r²SCAN + spin-orbit coupling gives electrons in MgGa2SnO6 (space group R3) a S at carrier concentration 1e+18 cm⁻³ and T = 900 K of -471 uV/K, a S at carrier concentration 1e+19 cm⁻³ and T = 900 K of -277 uV/K and a S at carrier concentration 1e+20 cm⁻³ and T = 900 K of -110 uV/K.
r²SCAN + spin-orbit coupling gives hole transport in Sr2GeSe2S2 (space group #40) a S at carrier concentration 1e+18 cm⁻³ and T = 900 K of 760 uV/K, a S at carrier concentration 1e+19 cm⁻³ and T = 900 K of 562 uV/K, a S at carrier concentration 1e+20 cm⁻³ and T = 900 K of 364 uV/K and a S at carrier concentration 1e+21 cm⁻³ and T = 900 K of 172 uV/K.
HSE06 + spin-orbit coupling predicts that electrons as charge carriers in cubic LiRhO2 has a S at carrier concentration 1e+18 cm⁻³ and T = 900 K of -791 uV/K, a S at carrier concentration 1e+19 cm⁻³ and T = 900 K of -592 uV/K, a S at carrier concentration 1e+20 cm⁻³ and T = 900 K of -395 uV/K and a S at carrier concentration 1e+21 cm⁻³ and T = 900 K of -203 uV/K.
r²SCAN + spin-orbit coupling gives hole transport in Ca2TiO4 (space group #70) a S at carrier concentration 1e+18 cm⁻³ and T = 900 K of 830 uV/K, a S at carrier concentration 1e+19 cm⁻³ and T = 900 K of 631 uV/K, a S at carrier concentration 1e+20 cm⁻³ and T = 900 K of 433 uV/K and a S at carrier concentration 1e+21 cm⁻³ and T = 900 K of 235 uV/K.
r²SCAN + spin-orbit coupling predicts that electrons in AgGaO2 (space group Pna21) (remark: The undoped crystal's own electrons and holes change the coefficient by 10 μV/K or more up to 10¹⁸ per cm³ at 600 K and up to 10¹⁹ at 900 K, and the second set's often at heavier doping and lower temperature too. Those values hang on the gap, and on giving electrons and holes the same relaxation time. r2SCAN usually makes a gap too narrow. HSE06 gives these bands a gap of 1.78 eV) has a S at carrier concentration 1e+18 cm⁻³ and T = 900 K of -301 uV/K, a S at carrier concentration 1e+19 cm⁻³ and T = 900 K of -253 uV/K and a S at carrier concentration 1e+20 cm⁻³ and T = 900 K of -109 uV/K.
r²SCAN + spin-orbit coupling gives hole transport in CaPtSi (space group #198) (remark: The undoped crystal's own electrons and holes change the coefficient by 10 μV/K or more up to 10²¹ per cm³ at 300 K, up to 10²¹ at 600 K and up to 10²¹ at 900 K, and the second set's often at heavier doping and lower temperature too. Those values hang on the overlap, and on giving electrons and holes the same relaxation time. HSE06 gives these bands no gap) a S at carrier concentration 1e+18 cm⁻³ and T = 900 K of 23 uV/K, a S at carrier concentration 1e+19 cm⁻³ and T = 900 K of 23 uV/K, a S at carrier concentration 1e+20 cm⁻³ and T = 900 K of 23 uV/K and a S at carrier concentration 1e+21 cm⁻³ and T = 900 K of 23 uV/K.
HSE06 + spin-orbit coupling predicts that hole transport in In2Se5 (space group #9) has a S at carrier concentration 1e+18 cm⁻³ and T = 900 K of 726 uV/K, a S at carrier concentration 1e+19 cm⁻³ and T = 900 K of 528 uV/K, a S at carrier concentration 1e+20 cm⁻³ and T = 900 K of 330 uV/K and a S at carrier concentration 1e+21 cm⁻³ and T = 900 K of 136 uV/K.
HSE06 + spin-orbit coupling predicts that hole transport in V2Mo2O11 (space group #166) has a S at carrier concentration 1e+18 cm⁻³ and T = 900 K of 855 uV/K, a S at carrier concentration 1e+19 cm⁻³ and T = 900 K of 658 uV/K, a S at carrier concentration 1e+20 cm⁻³ and T = 900 K of 459 uV/K and a S at carrier concentration 1e+21 cm⁻³ and T = 900 K of 263 uV/K.
HSE06 + spin-orbit coupling predicts that electrons in ZrSeS (space group P3m1) has a S at carrier concentration 1e+18 cm⁻³ and T = 900 K of -726 uV/K, a S at carrier concentration 1e+19 cm⁻³ and T = 900 K of -554 uV/K, a S at carrier concentration 1e+20 cm⁻³ and T = 900 K of -358 uV/K and a S at carrier concentration 1e+21 cm⁻³ and T = 900 K of -173 uV/K.
r²SCAN + spin-orbit coupling predicts that electrons as charge carriers in Zn4B6O12S (space group #217) has a S at carrier concentration 1e+18 cm⁻³ and T = 900 K of -551 uV/K, a S at carrier concentration 1e+19 cm⁻³ and T = 900 K of -354 uV/K and a S at carrier concentration 1e+20 cm⁻³ and T = 900 K of -170 uV/K.
r²SCAN + spin-orbit coupling gives electrons as charge carriers in Li3RhH4 (space group #63) (remark: The undoped crystal's own electrons and holes change the coefficient by 10 μV/K or more up to 10¹⁹ per cm³ at 600 K and up to 10¹⁹ at 900 K, and the second set's often at heavier doping and lower temperature too. Those values hang on the gap, and on giving electrons and holes the same relaxation time. r2SCAN usually makes a gap too narrow. HSE06 gives these bands a gap of 1.00 eV) a S at carrier concentration 1e+18 cm⁻³ and T = 900 K of -58 uV/K, a S at carrier concentration 1e+19 cm⁻³ and T = 900 K of -179 uV/K, a S at carrier concentration 1e+20 cm⁻³ and T = 900 K of -251 uV/K and a S at carrier concentration 1e+21 cm⁻³ and T = 900 K of -109 uV/K.
HSE06 + spin-orbit coupling predicts that holes in CuAlGeS4 (space group I-4) has a S at carrier concentration 1e+18 cm⁻³ and T = 900 K of 833 uV/K, a S at carrier concentration 1e+19 cm⁻³ and T = 900 K of 634 uV/K, a S at carrier concentration 1e+20 cm⁻³ and T = 900 K of 436 uV/K and a S at carrier concentration 1e+21 cm⁻³ and T = 900 K of 241 uV/K.